Computed values

| Compound | Space group | Theory | Remark | Result |
|---|---|---|---|---|
| BaSr2Fe2O6 | I4/mmm | hybrid DFT (HSE06) | not the ground state | net magnetic moment 10.00 μB/formula unit |
| TiIrCoAl | F-43m, no. 216 | DFT (LDA) | other calculations of this phase find no net moment | magnetic moment per formula unit 0.87 μB |
| Cs2Al2S3I2 | P-43m, no. 215 | DFT (PBE) | - | net moment 0.00 μB/formula unit |
| lithium hexafluororhodate(IV) | P42/mnm, no. 136 | DFT (r2SCAN) | - | net moment 1.00 μB/formula unit |
| ErCuGe | P63mc, no. 186 | hybrid DFT (HSE06) | other calculations of this phase find no net moment | net magnetic moment 3.03 μB/formula unit |
| Si(CN)F3 | R3m, no. 160 | r2SCAN+D4 | - | net magnetic moment 0.00 μB per formula unit |
| Mg7NiO8 | P4/mmm, no. 123 | DFT (r2SCAN) | other calculations of this phase find no net moment | total magnetic moment per formula unit 2.00 μB |
| L12 Fe3Pt | - | revPBE | - | total spin moment 8.58 μB per formula unit |
| C26H22Cu3N8O10 | P-1, no. 2 | r2SCAN+rVV10 | - | total magnetic moment 1.00 μB per formula unit |
| CePt3Si | P4mm, no. 99 | DFT (r2SCAN) | - | magnetic moment 0.00 μB/formula unit |
| molybdenum dioxide | Pa-3, no. 205 | hybrid DFT (HSE06) | another spin order may be lower | total spin moment 2.00 μB per formula unit |
| Fe2SeTe | P-6m2, no. 187 | DFT (PBE) | doubtful; another spin order may be lower | total magnetic moment 4.85 μB per formula unit |
| V5Ge2B | I4/mcm | DFT (r2SCAN) | - | magnetic moment per formula unit 0.00 μB |
| Ba3CaCr4(PO4)8 | C2, no. 5 | r2SCAN+U | the magnetic order is undecided | net moment 8.00 μB per formula unit |
| Cs4Ni2O5 | C2/m | DFT (r2SCAN) | - | magnetic moment 0.00 μB per formula unit |
| CoAg2CuIn2 | P3m1, no. 156 | DFT (LDA) | another spin order may be lower | total spin moment 0.99 μB per formula unit |
| Bi3Fe2AlO9 | Cmmm, no. 65 | DFT (PBEsol) | another spin order may be lower | net magnetic moment 6.01 μB per formula unit |
| LaCu2B2C | I4/mmm, no. 139 | DFT (r2SCAN) | - | total spin moment 0.00 μB per formula unit |
| BaCaRuAlO6 | F-43m, no. 216 | r2SCAN+D3(BJ) | not the ground state | magnetic moment 3.0 μB per formula unit |
| Co4Ni2Pt3 | C2/m | hybrid DFT (HSE06) | another spin order may be lower | magnetic moment per formula unit 10.81 μB |
| Cr3IrN | Pm-3m, no. 221 | DFT (r2SCAN) | - | total spin moment 5.66 μB/formula unit |
| MnCoS | P-43m, no. 215 | SCAN | another spin order may be lower | magnetic moment 3.97 μB/formula unit |
| Pa3Ir | I-42m, no. 121 | DFT (r2SCAN) | - | total magnetic moment 0.00 μB/formula unit |
| TlAgMnSnBr6 | R3, no. 146 | DFT (LDA) | another spin order may be lower | magnetic moment 5.0 μB/formula unit |
| LiYPb2 | P4/nmm, no. 129 | DFT (r2SCAN) | - | magnetic moment 0.00 μB/formula unit |
| RhPd7Cu4 | P-1, no. 2 | DFT (r2SCAN) | - | net moment per formula unit 1.75 μB |
| FeTiSnO6 | P2 | r2SCAN+U+rVV10 | - | net magnetic moment 0.00 μB/formula unit |
| Ba2AgUO6 | I4/mmm, no. 139 | r2SCAN+U | - | total spin moment 0.00 μB per formula unit |
| NaLaRu2O6 | Amm2, no. 38 | DFT (PBEsol) | another spin order may be lower | net magnetic moment per formula unit 1.07 μB |
| niobium oxide dibromide | C2, no. 5 | DFT (PBE) | - | total spin moment 0.00 μB per formula unit |
| Fe5Co6Si4 | P-4m2 | DFT (r2SCAN) | - | net magnetic moment per formula unit 20.02 μB |
| MnCoNi6 | R-3m, no. 166 | LDA (VWN) | another spin order may be lower | magnetic moment per formula unit 7.39 μB |